PBEsol+DMFT predicts that PdPtGe (P63mc) has a Sommerfeld constant of 2.352 mJ/(mol K²).